Computed values

triclinic Mn2 O4 Sr1 (P-1, No. 2) was studied in r2SCAN+U+rVV10, where its magnetic moment per atom equals 0.00 μB per atom.